Calculated properties

r2SCAN+rVV10 with HSE06 band edges predicts that the Sn_i defect in SnPO3F (P2_1/c) (in the growth environment that most promotes this defect) has a ΔEf(q = -2) with the Fermi energy at the VBM of 9.12 eV.
r2SCAN gives the Sr-Mg-Cu compound SrMgCu (Immm) a CIELAB lightness L* of 86, an a* of -1, a CIE b* of 4 and a CIELAB chroma C* of 4.
r2SCAN+rVV10 gives FeScSe3 (iron scandium selenide) (P-1) a total magnetic moment per atom of 0.00 μB/atom.
HSE06 predicts that Ba5Ga6H2 (barium gallium hydride) (P-3c1) has a calculated Eg (direct) of 0.96 eV and a calculated fundamental gap including spin–orbit effects of 0.78 eV.
r2SCAN + spin-orbit coupling gives TiP2 (Pnma) (remark: The undoped crystal's own electrons and holes change the coefficient by 10 μV/K or more up to 10²¹ per cm³ at 300 K, up to 10²¹ at 600 K and up to 10²¹ at 900 K, and the second set's often at heavier doping and lower temperature too. Those values, of which some even have their sign reversed, hang on the overlap, and on giving electrons and holes the same relaxation time. r2SCAN can close a real gap) an intrinsic conductivity normalised by the relaxation time τ at 300 K of 95 ×10¹⁸ per Ω m s, an intrinsic conductivity normalised by the relaxation time τ at 600 K of 100 ×10¹⁸ per Ω m s and an intrinsic conductivity normalised by the relaxation time τ at 900 K of 110 ×10¹⁸ per Ω m s.
r2SCAN+rVV10 gives Sb2F5 (Cmmm) a mass density of 3.84 g/cm³, a formation energy ΔEcp relative to the most competing phases of 333 meV/atom, a cohesive energy of 3.49 eV atom⁻¹ and a DOS at the Fermi level of 0.13 per eV per atom.
r2SCAN gives the Mg-Ni-In compound MgNi3In2 (P6/mmm) a maximum ρλ over the transport axes of 23.2 ×10⁻¹⁶ Ω m².
r2SCAN gives K2PaWO6 (potassium protactinium tungsten oxide) (Fm-3m) a Vzz at the K nucleus of 0.00 ×10²¹ V/m², a Vzz at the Pa nucleus of 0.00 ×10²¹ V/m², a Vzz at the W nucleus of 0.00 ×10²¹ V/m², a Vzz at the O nucleus of 1.66 ×10²¹ V/m², an O quadrupolar asymmetry parameter ηQ of 0.00 and a modulus of the oxygen nuclear quadrupole coupling e²Qq/h of 1.03 MHz.
r2SCAN predicts that Ti in place of Ni at the interface of NiGe(101) on Ge(111) (1.79×10¹⁴ per cm²) (remark: the Fermi level reaches a band edge; an idealized interface; this method failed its lab check) has an electron Schottky barrier height of 0.33 eV and a ΦBp of 0.03 eV.
r2SCAN predicts that the Ti-Au-Zn compound Ti6AuZn (Pm-3) has a D(EF) with spin-orbit interaction of 1.06 per eV per atom.
r2SCAN gives Pt3Si (C2/m) a shortest interatomic distance of 2.341 Å.
PBEsol gives the Ti-Rh-Ni compound TiRhNi4 (F-43m) a ΔHf of -0.30 eV atom⁻¹.
optB86b-vdW predicts that LiSr2NTe (P4/mmm) (lattice parameters set to LiCa2NTe values) has a density of states within about 0.2 eV of the Fermi energy of 0.159 states/eV per atom.
r2SCAN predicts that a random mixed crystal of Zn2MoO4(Se0.7Te0.3O3) (P2_1) has a ΔHf of -1.65 eV atom⁻¹.
anisotropic Eliashberg theory in r2SCAN predicts that Ti8C3N4 (C2/m) has an anisotropic Migdal–Eliashberg critical temperature Tc (r²SCAN, SOC-corrected where applicable) of 0.0 K.
r2SCAN predicts that LaYGa2O6 (lanthanum yttrium gallium oxide) (Fddd) has a mass density of 5.90 g/cm³, a formation energy ΔEcp relative to the most competing phases of 33 meV/atom and a cohesive energy of 6.05 eV atom⁻¹.